formula  symmetry  system  method  remark  result  lab value
trigonal Sr<sub>3</sub>Ta<sub>2</sub>MoO<sub>9</sub>  P-3m1  -  r2SCAN+U  -  atomic volume 13.2 Å3/atom  -
orthorhombic ZrBeCd  Cmcm  -  r2SCAN meta-GGA  -  electric field gradient (EFG) V<sub>zz</sub> at zirconium nuclei 3.93 ×10²¹ V/m²; Zr-site field-gradient asymmetry parameter 0.01; magnitude of the Zr quadrupole coupling constant 16.7 MHz; highest zero-field quadrupole resonance frequency of the Zr nuclei 5.02 MHz; electric field gradient (EFG) V<sub>zz</sub> at beryllium nuclei 0.17 ×10²¹ V/m²; Be-site field-gradient asymmetry parameter 0.73  -
orthorhombic UMn<sub>2</sub>Al<sub>10</sub>  Cmcm  -  r2SCAN meta-GGA  -  occupation n_6d per U atom 3.0; uranium 6d band centre (filled states only, Fermi level at zero) -2.96 eV; occupation n_5f per U atom 3.0; uranium 5f band centre (filled states only, Fermi level at zero) -0.59 eV; occupation n_3d per Mn atom 6.0; manganese 3d band centre (filled states only, Fermi level at zero) -2.15 eV  -
rhombohedral Rb<sub>2</sub>NpW<sub>3</sub>O<sub>12</sub>  R-3m  -  r2SCAN+U  -  atomic volume 16.3 Å3/atom  -
ilmenite-type magnesium metagermanate  R-3  for T = 300 K  r2SCAN meta-GGA  -  cubic anharmonic force as a percentage of the harmonic force at classical thermal displacements 12; four-phonon share of heat-carrying phonon scattering in per cent 3; off-diagonal contribution to lattice thermal conductivity in percent 2  -
cubic Co<sub>2</sub>GaGe  Fm-3m  -  WC  -  computed energy gap 0.00 eV  -
tetragonal BaCu<sub>2</sub>CdF<sub>8</sub>  I422  -  r2SCAN+U  -  computed energy gap 3.61 eV  -
orthorhombic BaCuAl  Pnma  -  r2SCAN meta-GGA  -  imaginary part of the interband dielectric function at 3 eV 13; imaginary part of the interband dielectric function at 5 eV 5.1  -
TlAsS2  P21/c  -  HSEsol  -  computed energy gap 2.14 eV  band gap 1.8 eV (lorandite)
Zr_Ni at the NiSi(100)/Si(111) interface  -  1.3×10¹⁴ atoms/cm²  HSE06 hybrid DFT  another sort of site lies lower; an idealized interface; the same calculation in r2SCAN failed its lab check  barrier height for electrons (Φ<sub>B</sub>,n) 0.54 eV; φ<sub>B</sub>,p 0.61 eV  -
tetragonal Pr<sub>2</sub>TeSe<sub>2</sub>  I-42d  -  a learned potential, on slabs that it relaxed and DFT didn't  -  ⟨γ⟩_Wulff (MLIP-relaxed slabs, not DFT-relaxed) 0.76 J/m^2; fractional contribution of the dominant facet family to the Wulff surface area, using MLFF-relaxed rather than DFT-relaxed slabs 16 %; equilibrium morphology flatness from MLFF-optimised slabs without DFT re-optimisation 1.1; Wulff shape elongation (MLIP-relaxed slabs, no DFT relaxation) 1; equilibrium morphology sphericity (slabs optimised by ML potential, not by DFT) 0.97  -
La2CuZn3  Fmmm  -  r2SCAN meta-GGA  -  colour parameter L* 84; colour parameter a* -4; yellowness (b*) 9; CIELAB chroma C* 10  -